Simulation summary

Ba2PtAl2(11-20) (space group R-3m, No. 166), film thickness 6.4 Å
functional: LDA
density of states within about 0.2 eV of the Fermi level: 0.838 states/eV per atom